Computed values

Task: estimate the r2SCAN result for BaAg<sub>4</sub>Al<sub>4</sub> in P4<sub>2</sub>/nmc.
Answer: unit cell volume (Z = 2) 367.4 Å³

Task: estimate the r2SCAN result for CaPtIn in Pnma.
Answer: unit cell volume (12 atoms) 268.7 Å³

Task: estimate the PBEsol result for InAlN<sub>2</sub> in P3m1.
Answer: unit cell volume 103.3 Å³ and number of formula units Z 2

Task: estimate the mBEEF result for tetragonal Hf4NbVGe4 in P4/m, #83.
Answer: unit cell volume (10 atoms) 172.2 Å³ and volume per atom 17.22 Å³

Task: estimate the r2SCAN+D3(BJ) result for C<sub>14</sub>H<sub>4</sub>S<sub>12</sub> in P-1.
Answer: unit cell volume (30 atoms) 454.2 Å³

Q: What does r2SCAN+rVV10 give for antimony sulfide (Sb<sub>2</sub>S<sub>3</sub>) in Cm?
A: The unit cell volume is 282.8 Å³ and the number of atoms in the cell is 10.

Task: estimate the r2SCAN result for ordered MgSe<sub>0.25</sub>Te<sub>0.75</sub> in P-4m2.
Answer: unit cell volume (8 atoms) 253.3 Å³ and volume per atom 31.67 Å³

Q: What does PBEsol+D3 give for In4Se3S in P3m1?
A: The unit cell volume is 219.8 Å³ and the number of formula units Z is 1.